First-principles data

Calculations on tetragonal strontium copper germanide SrCu2Ge2 (I4/mmm, tetragonal) with r2SCAN yield an electrons per atom (filled shells, Cu 3d) of 9.7, a band centre from the Fermi level (filled shells, Cu 3d) of -3.25 eV, an electrons per atom (filled shells, Ge 4s) of 1.6, a band centre from the Fermi level (filled shells, Ge 4s) of -8.65 eV, an electrons per atom (filled shells, Ge 4p) of 3.5 and a band centre from the Fermi level (filled shells, Ge 4p) of -2.81 eV.
With r2SCAN, we obtain for cubic Sc-Rh-Au-Zn compound ScRhAuZn (F-43m, cubic) an electrons per atom (filled shells, Sc 3d) of 1.9, a band centre from the Fermi level (filled shells, Sc 3d) of -2.85 eV, an electrons per atom (filled shells, Rh 4d) of 8.6, a band centre from the Fermi level (filled shells, Rh 4d) of -2.26 eV, an electrons per atom (filled shells, Au 5d) of 9.6 and a band centre from the Fermi level (filled shells, Au 5d) of -5.45 eV.
Calculations on cubic yttrium copper oxide YCu7O12 (Im-3, cubic) with r2SCAN yield an electrons per atom (filled shells, Y 4d) of 1.1, a band centre from the valence band top (filled shells, Y 4d) of -3.35 eV, an electrons per atom (filled shells, Cu 3d) of 9.0, a band centre from the valence band top (filled shells, Cu 3d) of -3.38 eV, an electrons per atom (filled shells, O 2p) of 5.0 and a band centre from the valence band top (filled shells, O 2p) of -3.34 eV.
Calculations on hexagonal Rb4K2SbAs (P-6m2, hexagonal) with r2SCAN+rVV10 yield an electrons per atom (filled shells, Sb 5p) of 4.8, a band centre from the valence band top (filled shells, Sb 5p) of -0.43 eV, an electrons per atom (filled shells, As 4s) of 1.8, a band centre from the valence band top (filled shells, As 4s) of -8.41 eV, an electrons per atom (filled shells, As 4p) of 4.7 and a band centre from the valence band top (filled shells, As 4p) of -0.30 eV.
Calculations on orthorhombic lithium cerium sulfide LiCe3S6 (Cmc21, orthorhombic) with r2SCAN yield an electrons per atom (filled shells, Ce 5d) of 2.0, an electrons per atom (filled shells, Ce 4f) of 1.0, a band centre from the valence band top (filled shells, Ce 4f) of -1.13 eV, an electrons per atom (filled shells, S 3p) of 4.6 and a band centre from the valence band top (filled shells, S 3p) of -2.38 eV.
With r2SCAN, we obtain for hexagonal gold niobium selenide AuNbSe2 (P63/mmc, hexagonal) an electrons per atom (filled shells, Au 5d) of 9.6, a band centre from the Fermi level (filled shells, Au 5d) of -3.93 eV, an electrons per atom (filled shells, Nb 4d) of 4.3, a band centre from the Fermi level (filled shells, Nb 4d) of -2.87 eV, an electrons per atom (filled shells, Se 4p) of 4.4 and a band centre from the Fermi level (filled shells, Se 4p) of -4.17 eV.
With r2SCAN+U, we obtain for tetragonal rubidium copper zinc fluoride Rb4CuZn3F12 (I4/mmm, tetragonal) an electrons per atom (filled shells, Rb 4p) of 6.0, a band centre from the valence band top (filled shells, Rb 4p) of -8.08 eV, an electrons per atom (filled shells, Cu 3d) of 9.1, a band centre from the valence band top (filled shells, Cu 3d) of -3.42 eV, an electrons per atom (filled shells, Zn 3d) of 10 and a band centre from the valence band top (filled shells, Zn 3d) of -3.87 eV.
Calculations on trigonal Mn4Zn2CN (P-3m1, trigonal) with r2SCAN yield an electrons per atom (filled shells, Mn 3d) of 5.6, a band centre from the Fermi level (filled shells, Mn 3d) of -2.95 eV, an electrons per atom (filled shells, Zn 3d) of 10, a band centre from the Fermi level (filled shells, Zn 3d) of -7.37 eV, an electrons per atom (filled shells, C 2p) of 3.5 and a band centre from the Fermi level (filled shells, C 2p) of -4.60 eV.
Calculations on Zr2NbFe5B2 (P4/mbm) with r2SCAN yield an electrons per atom (filled shells, B 2p) of 2.7 and a band centre from the Fermi level (filled shells, B 2p) of -3.72 eV.
Calculations on monoclinic C8H14O6 (P21, monoclinic) with r2SCAN+rVV10 yield an electrons per atom (filled shells, C 2p) of 2.6, a band centre from the valence band top (filled shells, C 2p) of -5.26 eV, an electrons per atom (filled shells, H 1s) of 0.7, a band centre from the valence band top (filled shells, H 1s) of -5.18 eV, an electrons per atom (filled shells, O 2p) of 4.6 and a band centre from the valence band top (filled shells, O 2p) of -3.56 eV.
Calculations on CsPbSeF (R-3m) with r2SCAN+rVV10 yield an electrons per atom (filled shells, Se 4p) of 4.7, a band centre from the valence band top (filled shells, Se 4p) of -2.02 eV, an electrons per atom (filled shells, F 2p) of 5.8 and a band centre from the valence band top (filled shells, F 2p) of -3.88 eV.
With r2SCAN+rVV10, we obtain for C14H15NO5 (P-1) an electrons per atom (filled shells, N 2p) of 3.6 and a band centre from the valence band top (filled shells, N 2p) of -6.27 eV.
With r2SCAN, we obtain for monoclinic Y-Au-Ga compound Y3Au7Ga4 (C2/m, monoclinic) an electrons per atom (filled shells, Y 4d) of 2.1, a band centre from the Fermi level (filled shells, Y 4d) of -2.82 eV, an electrons per atom (filled shells, Au 5d) of 9.6, a band centre from the Fermi level (filled shells, Au 5d) of -5.12 eV, an electrons per atom (filled shells, Ga 4s) of 1.3 and a band centre from the Fermi level (filled shells, Ga 4s) of -6.99 eV.
Calculations on RhPt3B2 (C2/m) with r2SCAN yield an electrons per atom (filled shells, Rh 4d) of 8.2, a band centre from the Fermi level (filled shells, Rh 4d) of -3.15 eV, an electrons per atom (filled shells, Pt 5d) of 8.9, a band centre from the Fermi level (filled shells, Pt 5d) of -3.98 eV, an electrons per atom (filled shells, B 2p) of 2.4 and a band centre from the Fermi level (filled shells, B 2p) of -5.52 eV.
With r2SCAN, we obtain for Au2In3Sn (R3m) an electrons per atom (filled shells, Au 5d) of 9.5, a band centre from the Fermi level (filled shells, Au 5d) of -5.40 eV, an electrons per atom (filled shells, In 5s) of 1.3, a band centre from the Fermi level (filled shells, In 5s) of -5.51 eV, an electrons per atom (filled shells, In 5p) of 2.0 and a band centre from the Fermi level (filled shells, In 5p) of -3.76 eV.
Calculations on Ca2La3YTe6 (C2/m) with r2SCAN+rVV10 yield an electrons per atom (filled shells, La 5d) of 2.2, an electrons per atom (filled shells, La 4f) of 0.2, a band centre from the Fermi level (filled shells, La 4f) of -2.24 eV, an electrons per atom (filled shells, Y 4d) of 2.2, an electrons per atom (filled shells, Te 5s) of 1.7 and a band centre from the Fermi level (filled shells, Te 5s) of -12.36 eV.